DFT results

LiSiBO4 in I-4, temperature: 300; PET-MAD, anharmonic (SCPH), on a structure that the potential relaxed and DFT didn't; lowest static mode wavenumber in the superlattice at 300 K from SCPH using a machine-learned force field: 102 cm⁻¹; lowest cell-doubling ω$_{static}$ (SCPH, 300 K, MLIP): 102 cm⁻¹; static-limit frequency of the softest q = 0 optical phonon (if polar) at 300 K from SCPH with a machine-learned force field: 253 cm⁻¹; anharmonicity measure σ^A at 300 K (SCPH, MLIP): 0.21; vibrational free energy at 300 K from SCPH with a machine-learned potential: 93.8 meV/atom; temperature above which the structure is dynamically stable by SCPH with a machine-learning interatomic potential: 0.0 K
cubic CaZrF6 in Fm-3m, temperature: 300; PET-MAD, anharmonic (SCPH), on a structure that the potential relaxed and DFT didn't; lowest static mode wavenumber in the superlattice at 300 K from SCPH using a machine-learned force field: 25 cm⁻¹; lowest cell-doubling ω$_{static}$ (SCPH, 300 K, MLIP): 25 cm⁻¹; anharmonicity measure σ^A at 300 K (SCPH, MLIP): 0.30; vibrational free energy at 300 K from SCPH with a machine-learned potential: -0.2 meV/atom; temperature above which the structure is dynamically stable by SCPH with a machine-learning interatomic potential: 0.0 K
SrSn$_{4}$Te$_{5}$ in I4/mmm, temperature: 300; PET-OMAD, anharmonic (SCPH) (on a structure that the potential relaxed and DFT didn't); lowest static mode wavenumber in the superlattice at 300 K from SCPH using a machine-learned force field: 6 cm⁻¹; lowest cell-doubling ω$_{static}$ (SCPH, 300 K, MLIP): 12 cm⁻¹; anharmonicity measure σ^A at 300 K (SCPH, MLIP): 0.36; vibrational free energy at 300 K from SCPH with a machine-learned potential: -81.6 meV/atom
KCaF$_{3}$ in I4/mcm, temperature: 300; PET-OMAD, anharmonic (SCPH) (on a structure that the potential relaxed and DFT didn't); lowest static mode wavenumber in the superlattice at 300 K from SCPH using a machine-learned force field: -35 cm⁻¹; lowest cell-doubling ω$_{static}$ (SCPH, 300 K, MLIP): -35 cm⁻¹; anharmonicity measure σ^A at 300 K (SCPH, MLIP): 0.37
ordered Cs$_{0.25}$Rb$_{0.25}$Na$_{0.5}$O in P-3m1, temperature: 300; PET-MAD, anharmonic (SCPH) (on a structure that the potential relaxed and DFT didn't); lowest static mode wavenumber in the superlattice at 300 K from SCPH using a machine-learned force field: 31 cm⁻¹; lowest cell-doubling ω$_{static}$ (SCPH, 300 K, MLIP): 31 cm⁻¹; static-limit frequency of the softest q = 0 optical phonon (if polar) at 300 K from SCPH with a machine-learned force field: 51 cm⁻¹; anharmonicity measure σ^A at 300 K (SCPH, MLIP): 0.33; vibrational free energy at 300 K from SCPH with a machine-learned potential: -4.5 meV/atom; temperature above which the structure is dynamically stable by SCPH with a machine-learning interatomic potential: 0.0 K
KB$_{2}$F$_{7}$ in P2$_{1}$/c, temperature: 300; PET-MAD, anharmonic (SCPH), on a structure that the potential relaxed and DFT didn't; lowest static mode wavenumber in the superlattice at 300 K from SCPH using a machine-learned force field: 14 cm⁻¹; lowest cell-doubling ω$_{static}$ (SCPH, 300 K, MLIP): 14 cm⁻¹; anharmonicity measure σ including zero-point motion at 300 K from SCPH with a machine-learned potential: 0.33; vibrational free energy at 300 K from SCPH with a machine-learned potential: 43.9 meV/atom; anharmonicity score at 300 K for classical nuclei from SCPH with an ML potential: 0.38